DFT results

MgHgCd2Se4 (I-42m), La on Hg's site by HSE => transition level above valence band (+1/0) 1.59 eV, transition level below conduction band (+1/0) 0.01 eV
m-zirconium(IV) oxide, N substituting for O paired with Ti substituting for Zr by PBE0 (remark: N_O–Ti_Zr(+5) may not be converged) => transition level above valence band (+5/+4) 1.40 eV
cubic TiTlLi₃S₄ (P4̄3m), Mg substituting for Li by DD-RSH-CAM => transition level above valence band (+1/0) 2.88 eV, transition level below conduction band (+1/0) 1.72 eV
CsOH (Pnma), F on O's site by r2SCAN with HSE06 band edges (remark: further charges may be stable) => transition level above valence band (+1/-1) 4.09 eV, transition level below conduction band (+1/-1) 1.33 eV